First-principles data

- orthorhombic SrCu2O3 (space group Cmmm, orthorhombic), +1.2% shear deformation between [001] and [010]: vdW-DF density of states within about 0.2 eV of the Fermi level 0.315 states/eV per atom
- C28H30MnN6O8S2 (space group P-1): r2SCAN+rVV10 bulk modulus 15 GPa
- cubic Cd3Te2Cl2 (space group I213, cubic): r2SCAN+D3(BJ) formation energy -0.8 eV/atom
- In0.0625Al0.9375As/In0.25Ga0.75As0.6875P0.3125 on In0.25Ga0.75As(110): HSE06 + SOC electron barrier from the first layer into the second -0.458 eV, hole barrier from the first layer into the second -0.399 eV, computed first layer's gap 1.938 eV, computed second layer's gap 1.081 eV
- monoclinic NiPt2Au9 (space group C2/m, monoclinic), (001) plane strained biaxially by +3%, remaining dimensions unchanged: PET-OMat-S (machine-learned potential) lowest optical phonon at the zone centre (negative if imaginary) 31.15 cm⁻¹
- tetragonal ordered Mg0.25Zn0.75S (space group I-42m, tetragonal): r²SCAN (remark: signs depend on the cell's orientation) electrons' part of the Pockels coefficient (r63) 1.12 pm/V, electrons' part of the Pockels coefficient (r41) 1.12 pm/V
- tetragonal BaY2MnS5 (space group I4/mcm, tetragonal): r²SCAN Neel temperature 78 K, mean field temperature 108 K, Curie Weiss temperature -108 K, magnon bandwidth 11 meV, fastest magnon speed 8.7 km/s, slowest magnon speed 4.9 km/s
- tetragonal ordered Cs0.5Rb0.5HBr2 (space group I422, tetragonal): PBEsol electron effective mass 0.35 m_e
- tetragonal Mg6YTi (space group P4/mmm, tetragonal), lanthanum at the yttrium position (La_Y), on 1 of 4 sublattice sites: WC density of states within about 0.4 eV of the Fermi level 0.832 states/eV per atom, spin polarisation near the Fermi level 2.49 %, net spin moment of the cell 8.296 μB, largest spin moment on one atom 1.310 μB
- orthorhombic VO2 (space group Pnma, orthorhombic): r2SCAN+U electrons per atom (filled shells, V 3d) 3.0, band centre from the valence band top (filled shells, V 3d) -3.96 eV, electrons per atom (filled shells, O 2p) 4.8, band centre from the valence band top (filled shells, O 2p) -4.44 eV
- orthorhombic Ta3O7F (space group Cmmm, orthorhombic), holes: HSE06 + SOC Seebeck coefficient at 300 K (doping 1e+18 per cm³) 680 μV/K, Seebeck coefficient at 300 K (doping 1e+19 per cm³) 482 μV/K, Seebeck coefficient at 300 K (doping 1e+20 per cm³) 288 μV/K, Seebeck coefficient at 300 K (doping 1e+21 per cm³) 109 μV/K
- tetragonal YCuIn5 (space group P4/mmm, tetragonal): PET-OMAD-S (machine-learned potential) lowest optical phonon at the zone centre (negative if imaginary) 57.87 cm⁻¹
- Cu2HgSnTe3.6S0.4 (space group I-42m, tetragonal), chemically disordered alloy: HSE06 computed band gap 0.4 eV
- tetragonal Ag2BeSnTe4 (space group I-42m, tetragonal): r2SCAN+rVV10 field gradient's asymmetry (Te) 0.51
- NiPdCu4 (space group P4/mmm): r²SCAN electrons per atom (filled shells, Ni 3d) 9.0, band centre from the Fermi level (filled shells, Ni 3d) -1.37 eV, electrons per atom (filled shells, Pd 4d) 9.5, band centre from the Fermi level (filled shells, Pd 4d) -2.79 eV, electrons per atom (filled shells, Cu 3d) 9.8, band centre from the Fermi level (filled shells, Cu 3d) -2.72 eV
- hexagonal Gd3Au7Sn3 (space group P63/m, hexagonal): r²SCAN sizes of spin moments (with spin-orbit coupling, Gd) 7.04 μB
- tetragonal Cu4Au5Ga (space group P4/mmm, tetragonal): r²SCAN mean Bader charge (Cu) 0.37 e, mean Bader charge (Au) -0.43 e, mean Bader charge (Ga) 0.66 e
- monoclinic Sr3Co2IrO9 (space group C2, monoclinic): r2SCAN+U electron mass (along b) 0.51 m_e, electron mass (along a) 33 m_e
- Pd2SbTe3 (space group P-3m1): r²SCAN unscreened plasma energy of free electrons 4.80 eV, least unscreened plasma energy over polarisations 4.31 eV, lowest plasmon 17.55 eV, plasmonic quality −ε1/ε2 at 633 nm 0.74, sunlight absorbed by an opaque piece 26 %, daylight through a 10 nm film 21 %
- rhombohedral LuInSe2 (space group R3m, rhombohedral), ε_biax = -0.5% in the (0001) plane: HSE06 lowest optical phonon at the zone centre (negative if imaginary) 39.45 cm⁻¹
- trigonal ordered HfPtSe3.5Te0.5 (space group P3m1, trigonal), at p = 4 GPa: rVV10 (remark: without LO-TO splitting) highest zone-center phonon 219 cm-1
- YNi5Si3 (space group Pnma): r²SCAN (remark: metallic, and in good metals electrons carry most of the heat) bulk over shear modulus 2.36, longitudinal sound speed 6.43 km/s, transverse sound speed 3.35 km/s, mean sound speed 3.75 km/s, Debye temperature 477 K, minimum lattice thermal conductivity 1.3 W/(m K)
- ZrNi2Ga on top of SiGe (001): r2SCAN with HSE06 band edges (remark: this method failed its lab check) electron barrier 0.60 eV, hole barrier 0.43 eV
- GeBiSbSe4, ultrathin sheet: r²SCAN mean distance to the nearest neighbour 2.795 Å, height between the outermost atoms 10.21 Å, lattice constant a 4.061 Å, lattice constant b 7.046 Å, mean distance from the Se site to its first shell of neighbours 2.900 Å
- hexagonal Sc6CuIn2 (space group P-62m, hexagonal): r²SCAN permittivity at 633 nm (ε1) -2.3, permittivity at 633 nm (ε2) 15
- chalcopyrite CuBSe2 (space group I-42d, tetragonal), copper self-interstitial (Cu_i): r2SCAN with HSE06 band edges zero phonon line (hole capture at charge -1) 1.62 eV, relaxation energy (hole capture at charge -1) 0.21 eV, mean phonon energy (hole capture at charge -1) 50 meV, classical barrier to nonradiative capture (hole capture at charge -1) 2.34 eV, emission peak if radiative (hole capture at charge -1) 1.41 eV, emission width at 300 K (hole capture at charge -1) 0.28 eV
- monoclinic K3AcU2Te6 (space group C2/m, monoclinic): r2SCAN+rVV10 magnetic moment 0.5 μB/atom
- tetragonal Sc5Pd4Pt (space group P4/mmm, tetragonal): r²SCAN mean Bader charge (Sc) 1.62 e, mean Bader charge (Pd) -1.57 e, mean Bader charge (Pt) -1.79 e
- orthorhombic LaNi6Sn6 (space group Immm, orthorhombic): r²SCAN wavelength (dip in reflectance) 410 nm, reflectance (dip in reflectance) 46 %
- trigonal Sn3Ge4C(11-20) surface (space group P3m1, trigonal), 6.1 Å thick: HSE06 (remark: doubtful: it includes the strain energy of another functional's geometry) surface energy 0.5 J/m2
- monoclinic Sr5SnS6 (space group C2/m, monoclinic): r2SCAN+rVV10 shear modulus 33.7 GPa, Young's modulus 84.1 GPa, Poisson ratio 0.25, density 3.86 g/cm³, hydrostatic bulk modulus 55.5 GPa, universal anisotropy index 0.86
- trigonal GaGeAsS (space group P3m1, trigonal), holes: r2SCAN + SOC (remark: The undoped crystal's own electrons and holes change the coefficient by 10 μV/K or more up to 10¹⁸ per cm³ at 900 K, and the second set's often at heavier doping and lower temperature too. Those values hang on the gap, and on giving electrons and holes the same relaxation time. r2SCAN usually makes a gap too narrow. HSE06 gives these bands a gap of 1.50 eV) Seebeck coefficient at 300 K (doping 1e+18 per cm³) 455 μV/K, Seebeck coefficient at 300 K (doping 1e+19 per cm³) 262 μV/K, Seebeck coefficient at 300 K (doping 1e+20 per cm³) 95 μV/K, Seebeck coefficient at 300 K (doping 1e+21 per cm³) 25 μV/K